formula & symmetry & theory & remark & result \\
\hline
orthorhombic PdNiSrGeSi & Pma2, no. 28 & MACE-MPA-0 (machine-learned potential) & - & unit-cell volume 366.1 Å³; number of formula units Z 4 \\
NbSe5 & Cmcm & rev-vdW-DF2 & - & unit cell volume (24 atoms) 595.2 Å³; volume per atom 24.80 Å³ \\
rhombohedral Sn₄S₆SeTe & R3m, no. 160 & PBEsol & - & cell volume V (hexagonal axes) 886.4 Å³; number of formula units Z 3 \\
trigonal Al₃N₂As & P3m1, no. 156 & OFR2 & - & unit-cell volume 81.91 Å³; number of formula units Z 1 \\
Sb2RuFeO6 & Cm & CHGNet 0.3.0 (machine-learned potential) & doubtful: it relaxed to a cell whose proportions differ from the given one's by over 8% & conventional cell volume (20 atoms) 292.7 Å³ \\
tetragonal RhLaP & I4₁md, no. 109 & r2SCAN+SOC & - & unit cell volume 246.6 Å³; number of atoms in the cell 12 \\
trigonal Mo₃WS₄Se₄ & P3m1, no. 156 & GFN1-xTB (tight binding) & doubtful: it relaxed to a cell whose proportions differ from the given one's by over 8% & volume of the unit cell (12 atoms) 222.9 Å³ \\
tetragonal NiMgP & I4/mmm, no. 139 & PET-OMat-S (machine-learned potential) & - & unit cell volume (12 atoms) 170.8 Å³; volume per atom 14.23 Å³ \\
orthorhombic ScZrY₂P₂ & Immm, no. 71 & BEEF-vdW & - & unit cell volume 249.3 Å³; number of atoms in the cell 12 \\
Sr4BiBr5 & C2/m & BLYP & - & volume of the unit cell 869.5 Å³; number of formula units Z 2; volume per atom 43.48 Å³ \\
SrNbO3 & Pnma & PBEsol & - & unit cell volume (20 atoms) 257.9 Å³ \\
trigonal CoMgC & P3, no. 143 & r2SCAN & - & unit-cell volume (72 atoms) 986.4 Å³ \\
trigonal ZrSiO₄ & P-3m1, no. 164 & MACE-MPA-0 (machine-learned potential) & - & cell volume V 278.1 Å³; number of atoms in the cell 12; volume per atom 23.17 Å³ \\
monoclinic Fe₆CN₂ & C2/m, no. 12 & r2SCAN & - & unit cell volume (Z = 2) 179.6 Å³ \\
triclinic AuSe₄S₂Br₂ & P-1, no. 2 & r2SCAN+rVV10 & - & volume of the conventional unit cell (9 atoms) 236.5 Å³ \\
tetragonal Co₂HfBGe & I4mm, no. 107 & HISS & - & unit-cell volume (10 atoms) 118.0 Å³; volume per atom 11.80 Å³ \\
tetragonal Cu₂CaSiS₄ & I-42m, no. 121 & r2SCAN & - & volume of the unit cell 313.3 Å³; number of atoms in the cell 16 \\
tetragonal Si₅CGe₄ & I-4, no. 82 & PBEsol & - & unit cell volume 367.6 Å³; number of atoms in the cell 20; volume per atom 18.38 Å³ \\
monoclinic PbAgKSe₂ & P2/c, no. 13 & r2SCAN & - & cell volume V 328.4 Å³; number of atoms in the cell 10; volume per atom 32.84 Å³ \\
orthorhombic Zn₂NCl & Pna2₁, no. 33 & r2SCAN & - & cell volume 269.8 Å³; number of atoms in the cell 16 \\
HfZr3O8 & C222 & r2SCAN & - & volume of the unit cell (24 atoms) 341.8 Å³; volume per atom 14.24 Å³ \\
hexagonal SnFe₃Hf₂ & P6₃/mmc, no. 194 & PET-OMat-S (machine-learned potential) & - & cell volume V 188.7 Å³; number of formula units Z 2 \\
tetragonal AuPd₁₂Ge₃ & P4/mmm, no. 123 & PET-OMat-S (machine-learned potential) & - & unit cell volume 246.4 Å³; number of atoms in the cell 16 \\
orthorhombic PtRhSr & Imma, no. 74 & r2SCAN & - & unit-cell volume 232.1 Å³; number of formula units Z 4 \\